O9 P2 Th2 (space group Cmce), La substitutional on Th
functional: r2SCAN with HSE06 band edges
trap level Et − Ev (0/−): 1.42 eV
trap depth Ec − Et (0/−): 5.53 eV

H6 Mg1 Sr2 (space group P-3m1), H self-interstitial
functional: r2SCAN with HSE06 band edges
trap level Et − Ev (+/−): 2.46 eV
trap depth Ec − Et (+/−): 1.27 eV

CdZnTe2 (space group P3m1), Te on Zn's site
functional: HSE06 hybrid DFT
trap level Et − Ev (+/0): 0.20 eV
trap depth Ec − Et (+/0): 1.49 eV
trap level Et − Ev (0/2−): 1.24 eV
trap depth Ec − Et (0/2−): 0.45 eV

As1 Rh1 Sb1 (space group P21/c), O substitutional on As
functional: HSE06 hybrid DFT
remark: further charges may be stable
trap level Et − Ev (+/−): 0.26 eV
trap depth Ec − Et (+/−): 0.33 eV

ordered Hf0.5Zr0.5O2 (space group Pc), Ta substitutional on Hf next to the O vacancy, chemically ordered alloy
functional: PBE0
remark: some electrons of Ta_Hf–v_O(-5) may be the host's own; Ta_Hf–v_O(-5) may not be converged
trap level Et − Ev (3−/5−): 5.92 eV

Cd2 Hg1 Se1 Te2 (space group Cmc21), Te vacancy
functional: HSE06 hybrid DFT
remark: further charges may be stable
trap level Et − Ev (2+/0): 0.72 eV
trap depth Ec − Et (2+/0): 0.29 eV

O4 S1 Te1 (space group Ima2), O vacancy, on the 8c site with fractional coordinates (0.07, 0.64, 0.5)
functional: r2SCAN with HSE06 band edges
remark: By its imaginary polar vibration the perfect crystal would distort at 0 K, and these numbers are for the undistorted form
trap level Et − Ev (2+/+): 1.62 eV
trap depth Ec − Et (2+/+): 2.73 eV
trap level Et − Ev (+/0): 1.91 eV
trap depth Ec − Et (+/0): 2.45 eV
trap level Et − Ev (0/−): 2.74 eV
trap depth Ec − Et (0/−): 1.62 eV

Nb1 O3 Rb1 (space group P4mm), O vacancy, on the 2c site with fractional coordinates (0.5, 0, 0.6)
functional: r2SCAN with HSE06 band edges
remark: further charges may be stable
trap level Et − Ev (2+/+): 2.82 eV

ordered W0.5Mo0.5S2 (space group Amm2), S vacancy, Wyckoff position 4d (0, 0.12, 0.33)
functional: DD-RSH-CAM
trap level Et − Ev (0/−): 0.85 eV
trap depth Ec − Et (0/−): 0.72 eV

Ca2 O8 Se3 (space group P-1), O self-interstitial
functional: HSE06 hybrid DFT
remark: further charges may be stable
trap level Et − Ev (0/2−): 2.86 eV
trap depth Ec − Et (0/2−): 2.06 eV

post-perovskite MgGeO3 (space group Cmcm), Al on Ge's site
functional: HSE06 hybrid DFT
remark: further charges may be stable
trap level Et − Ev (+/0): 0.29 eV
trap depth Ec − Et (+/0): 4.44 eV
trap level Et − Ev (0/−): 0.89 eV
trap depth Ec − Et (0/−): 3.84 eV

ordered GaSb0.75As0.25 (space group I-42m), Si substitutional on Ga
functional: r2SCAN+rVV10 with HSE06 band edges
trap level Et − Ev (+/0): 0.87 eV
trap depth Ec − Et (+/0): 0.00 eV